DFT results

Crystal; Symmetry; Method; Remark; Result
CrO3Ti; P-1; r2SCAN+rVV10; -; "unit cell volume 99.90 Å³; number of atoms in the cell 10"
HfNbF6; Fm-3m; WC; doubtful: a missing or small moment may come from starting with too little spin, or none; unit cell volume (32 atoms) 561.1 Å³
Be2AlCl3F4; Fmmm; r2SCAN; -; "volume of the unit cell 1323 Å³; number of formula units Z 8"
Au4Hf; I4/mmm; SevenNet-l3i5 (machine-learned potential); -; "unit cell volume 188.8 Å³; number of formula units Z 2"
Ba3Pt7Cu2; R-3m; r2SCAN; -; unit cell volume (hexagonal axes, Z = 3) 708.8 Å³
Cu2HgSe2Te2Zr; Fmm2; r2SCAN+D3(BJ); -; unit-cell volume (32 atoms) 856.5 Å³
HgMoTe; P63/mmc; r2SCAN+rVV10; -; "conventional cell volume (18 atoms) 479.2 Å³; volume per atom 26.62 Å³"
CdNa2O2; Iba2; r2SCAN; -; "volume of the unit cell (20 atoms) 298.6 Å³; volume per atom 14.93 Å³"
Ga2Mn; P4/mmm; r2SCAN; -; "unit-cell volume 48.06 Å³; number of formula units Z 1; volume per atom 16.02 Å³"
B2Nb2Ru5Si; P4/mbm; r2SCAN; -; volume of the unit cell (20 atoms) 249.8 Å³
CaSi2Zn2; I4/mmm; PET-MAD-S 1.6 (machine-learned potential); -; volume of the conventional unit cell (Z = 2) 178.0 Å³
KLaTi2O6; Amm2; PBE; -; cell volume V (20 atoms) 246.0 Å³
CuHf; Pm-3m; WC; -; "unit cell volume 32.88 Å³; number of atoms in the cell 2"
CsO6Te2; R-3m; PBE; -; cell volume (hexagonal axes, Z = 6) 885.1 Å³
Co3NiRu3; R3m; PET-OMat-S (machine-learned potential); -; "volume of the conventional unit cell (hexagonal axes) 258.1 Å³; number of formula units Z 3; volume per atom 12.29 Å³"
α′-CoFe; -; WC; -; "unit cell volume (Z = 1) 22.30 Å³; volume per atom 11.15 Å³"
K4Nb2S11; Pca21; r2SCANh; -; unit cell volume (68 atoms) 1797 Å³
Sr2PtZn; R3m; HSE06; -; cell volume V (hexagonal axes, 12 atoms) 403.8 Å³
IrO4Os; Pmmm; PBEsol; -; "unit cell volume (12 atoms) 126.4 Å³; volume per atom 10.53 Å³"
HfMgN2; R-3m; SevenNet-l3i5 (machine-learned potential); -; "conventional cell volume (hexagonal axes) 136.7 Å³; number of atoms in the cell 12"
CoO4SrY; Cmcm; r2SCAN+U; -; "conventional cell volume (Z = 4) 332.4 Å³; volume per atom 11.87 Å³"
10H-zinc(II) sulfide; -; PBEsol; -; "unit cell volume 384.0 Å³; number of formula units Z 10; volume per atom 19.20 Å³"
Ta2VN3; P-62c; PBEsol; -; unit cell volume (12 atoms) 126.4 Å³
Al9MoNiTa; R3; r2SCAN; -; "cell volume (hexagonal axes) 540.4 Å³; number of atoms in the cell 36; volume per atom 15.01 Å³"
Zr2O; P-3m1; SevenNet-l3i5 (machine-learned potential); doubtful: it relaxed to a cell whose proportions differ from the given one's by over 8%; unit cell volume (Z = 1) 47.48 Å³
cesium hydride (CsH); P-6m2; r2SCAN+rVV10; -; "volume of the conventional unit cell 60.44 Å³; number of atoms in the cell 2"
VW; Pm-3m; SOGGA11; -; "cell volume V (Z = 1) 29.95 Å³; volume per atom 14.97 Å³"
Ta2WMoCo8; P3m1; SevenNet-l3i5 (machine-learned potential); -; "unit cell volume 148.5 Å³; number of formula units Z 1"
Sb3Te2S2; C2/m; PBEsol; doubtful; "unit cell volume (14 atoms) 391.1 Å³; volume per atom 27.93 Å³"
iron trifluoride (FeF3); I-4; r2SCAN+U; -; "cell volume V 263.5 Å³; number of atoms in the cell 16; volume per atom 16.47 Å³"
LiSnN; P63mc; r2SCAN+rVV10; -; unit cell volume (Z = 2) 89.70 Å³
orthorhombic CoLa2O4; -; PBE0; -; "conventional cell volume (28 atoms) 387.8 Å³; volume per atom 13.85 Å³"